Simulation summary

When MgB2C2 in I4/mcm is calculated with DFT-r2SCAN, the mean electron mass is 0.30 m_e. When NaCa2AcS4 in P2/m is calculated with r²SCAN+rVV10, the mean electron mass is 0.50 m_e. We ran r²SCAN+rVV10 on monoclinic Tl2AgICl4 in P2/m, #10 and found that its mean electron mass is 0.41 m_e. When Sr2BiInTe5 in Cmc21 is calculated with r²SCAN+rVV10, the mean electron mass is 0.22 m_e. When monoclinic CmS2 in P2_1/c, #14 is calculated with DFT-r2SCAN, the mean electron mass is 0.47 m_e. We ran r²SCAN+rVV10 on tetragonal RbLiBeTe2 in I-4m2, #119 and found that its mean electron mass is 0.39 m_e. When monoclinic Pb4Cd2Se3Te3 in Cm, #8 is calculated with DFT-HSE06 (remark: doubtful), the mean electron mass is 0.21 m_e. When tetragonal Ag2ICl in I-42d, #122 is calculated with r²SCAN+rVV10, the mean electron mass is 0.25 m_e. We ran HLE17 on NiAs-type magnesium telluride in P6_3/mmc, #194 (uniaxial strain ε = -1% along [1-100]) and found that its mean electron mass is 0.31 m_e. We ran DFT-r2SCAN on cubic CrCoRuAl in F-43m, #216 and found that its mean electron mass is 2.20 m_e. When tetragonal germanium disulfide (GeS2) in P4_12_12, #92 is calculated with mBJ, the mean electron mass is 0.82 m_e. We ran r²SCAN+rVV10 on triclinic Sm3CBr5 in P-1, #2 and found that its mean electron mass is 1.80 m_e.